{"formula": "CaS2C2O6H6", "sg": "R-3", "xc": "SOGGA", "remark": "doubtful: it includes the strain energy of another functional's geometry", "formation enthalpy [eV per atom]": -1.13}
{"formula": "Ni3Au2AgPb2", "sg": "No. 38", "xc": "MS-B86bl", "remark": "doubtful: it includes the strain energy of another functional's geometry", "formation enthalpy [eV per atom]": 0.22}
{"formula": "Sc2Ag", "sg": "No. 139", "xc": "r²SCAN", "formation enthalpy [eV per atom]": -0.16}
{"formula": "LaZnPO", "sg": "No. 166", "xc": "r²SCAN", "formation enthalpy [eV per atom]": -2.09}
{"formula": "Rb2CdBr3Cl", "sg": "No. 71", "xc": "r²SCAN+rVV10", "formation enthalpy [eV per atom]": -1.69}
{"formula": "BeAsH", "sg": "No. 26", "xc": "r²SCAN", "formation enthalpy [eV per atom]": -0.12}
{"formula": "MgPt6Al", "sg": "No. 225", "xc": "r²SCAN", "formation enthalpy [eV per atom]": -0.68}
{"formula": "SrV2O5", "sg": "No. 59", "xc": "r²SCAN+U", "formation enthalpy [eV per atom]": -2.81}
{"formula": "Rb3KS2", "sg": "No. 115", "xc": "HSE", "formation enthalpy [eV per atom]": -1.09}
{"formula": "UPSe", "sg": "No. 129", "xc": "r²SCAN", "formation enthalpy [eV per atom]": -1.31}
{"formula": "molybdenum mononitride (MoN)", "sg": "No. 194", "xc": "r²SCAN", "formation enthalpy [eV per atom]": -0.50, "experiment": "MoN (phase not stated): formation enthalpy -17 kcal/mol, or -0.369 eV/atom"}
{"formula": "Co3InAl2", "sg": "P4/mmm", "xc": "LDA", "formation enthalpy [eV per atom]": -0.42}
{"formula": "C14 ScFe2", "sg": "No. 194", "case": "structure from r2SCAN relaxation", "xc": "RPA", "formation enthalpy [eV per atom]": -0.19}
{"formula": "AcAsO4", "sg": "No. 14", "xc": "r²SCAN", "formation enthalpy [eV per atom]": -2.65}
{"formula": "rock-salt barium sulphide", "sg": "No. 225", "xc": "revPBE", "formation enthalpy [eV per atom]": -2.08, "experiment": "formation enthalpy -443.5 kJ/mol, or -2.298 eV/atom (NaCl type, 298 K)"}
{"formula": "MoMnPd4", "sg": "No. 123", "xc": "r²SCAN", "formation enthalpy [eV per atom]": -0.25}
{"formula": "Cd2STe", "sg": "R3m", "case": "R3m order with 38% unlike pairs", "xc": "r²SCAN", "formation enthalpy [eV per atom]": -0.63}
{"formula": "Rh6IrPt5", "sg": "No. 71", "xc": "r²SCAN", "formation enthalpy [eV per atom]": -0.02}
{"formula": "ZnGa2GeN4", "sg": "No. 121", "xc": "GGA-PBEsol", "formation enthalpy [eV per atom]": -0.44}
{"formula": "Be2SnSiAs4", "sg": "No. 82", "xc": "r²SCAN-L", "formation enthalpy [eV per atom]": -0.23}
{"formula": "InAsS4", "sg": "No. 82", "xc": "r²SCAN+D4", "formation enthalpy [eV per atom]": -0.39}
{"formula": "ScIn6GaN8", "sg": "No. 156", "xc": "GGA-PBEsol", "formation enthalpy [eV per atom]": -0.26}
{"formula": "Y3NiIn2Ga3", "sg": "No. 189", "xc": "HSE", "remark": "doubtful: it includes the strain energy of another functional's geometry", "formation enthalpy [eV per atom]": -0.63}
{"formula": "Sc2GaBi", "sg": "No. 63", "xc": "r²SCAN", "formation enthalpy [eV per atom]": -0.71}
{"formula": "Be3MnS4", "sg": "No. 121", "xc": "r²SCAN", "formation enthalpy [eV per atom]": -1.14}
{"formula": "Sn4Ge3Pb2Si", "sg": "No. 160", "xc": "rev-vdW-DF2", "formation enthalpy [eV per atom]": 0.20}
{"formula": "AgCu2", "sg": "No. 71", "xc": "MS1", "formation enthalpy [eV per atom]": 0.09}
{"formula": "La4CoAg", "sg": "P21/m", "xc": "r²SCAN", "formation enthalpy [eV per atom]": -0.07}
{"formula": "NaScIrH6", "sg": "F-43m", "xc": "r²SCAN", "formation enthalpy [eV per atom]": -0.47}
{"formula": "Tl2NiBr5", "sg": "I4mm", "xc": "r²SCAN+U+rVV10", "formation enthalpy [eV per atom]": -0.63}
{"formula": "ThPt3", "sg": "Pm-3m", "xc": "r²SCAN", "formation enthalpy [eV per atom]": -1.12}
{"formula": "Na2AgAuO4", "sg": "No. 10", "xc": "r²SCAN", "formation enthalpy [eV per atom]": -0.85}